Computed values

gray tin (Sn) / DFT-PBE / cell volume (8 atoms): 294.5 Å³
Cs₃TaS₂Se₂ (space group Fmm2) / DFT-r2SCAN / unit cell volume (32 atoms): 1265 Å³ / volume per atom: 39.52 Å³
pseudobrookite-type Ti₃O₅ / DFT-PBEsol / unit cell volume: 362.7 Å³ / number of formula units Z: 4 / volume per atom: 11.34 Å³
AgInTe₂ (space group I-42m) / vdW-DF2 / unit cell volume (16 atoms): 640.2 Å³
V₂Mn (space group I4/mmm) / DFT-r2SCAN / cell volume (6 atoms): 74.22 Å³
InGaAlN₃ (space group Cmc2₁) / CHGNet 0.3.0 (machine-learned potential) / cell volume: 302.2 Å³ / number of formula units Z: 4 / volume per atom: 12.59 Å³
BaAg₂SiSe₄ (space group I-42m) / r²SCAN+rVV10 / cell volume (Z = 2): 412.3 Å³
rock-salt PaC / DFT-r2SCAN / cell volume V: 131.6 Å³ / number of atoms in the cell: 8
Ba2Fe2Rh2As3P (space group C2) / DFT-r2SCAN / unit cell volume: 403.4 Å³ / number of formula units Z: 2
Hf₄CN (space group I-4m2) / DFT-PBEsol / volume of the conventional unit cell (Z = 2): 187.9 Å³
Mg₅Ag₆Zn (space group Immm) / DFT-r2SCAN / volume of the conventional unit cell (24 atoms): 421.4 Å³
PNO (space group P32) / PBEsol+D3 / conventional cell volume: 98.10 Å³ / number of formula units Z: 3
BNbO4 (space group I-4) / vdW-DF3-opt1 / unit cell volume (Z = 2): 210.3 Å³
VNi3 (space group Fmmm) / DFT-HSE06 / unit cell volume: 172.1 Å³ / number of atoms in the cell: 16 / volume per atom: 10.76 Å³
Ti₃Co₃Si₂Ge (space group P-6) / DFT-PBEsol / unit cell volume: 114.8 Å³ / number of formula units Z: 1
Mg₂Si₂PAs₃ (space group C2) / r²SCAN+rVV10 / conventional cell volume: 360.8 Å³ / number of formula units Z: 2
LiUO₂(BO₃) (space group P1) / DFT-PBEsol / cell volume V: 95.68 Å³ / number of formula units Z: 1
Y₂TiCu₆ (space group P6/mmm) / PET-OMat-S (machine-learned potential) / volume of the conventional unit cell (Z = 1): 149.2 Å³ / volume per atom: 16.58 Å³
InAgO (space group Cmme) / DFT-PBEsol / unit cell volume (12 atoms): 215.3 Å³
La₂Pt₂SbAs (space group C2/m) / MACE-MPA-0 (machine-learned potential) / unit cell volume: 588.3 Å³ / number of formula units Z: 4 / volume per atom: 24.51 Å³
B2 TlCl / vdW-DF-cx / unit cell volume (2 atoms): 54.22 Å³
Bi2WO6 (space group Aea2) / DFT-r2SCAN / unit cell volume: 502.3 Å³ / number of formula units Z: 4
Ga₄SbN₃ (space group P6₃mc) / DFT-PBEsol / cell volume: 237.9 Å³ / number of atoms in the cell: 16 / volume per atom: 14.87 Å³
VB₂ (space group C2/m) / DFT-r2SCAN / volume of the unit cell: 568.8 Å³ / number of atoms in the cell: 72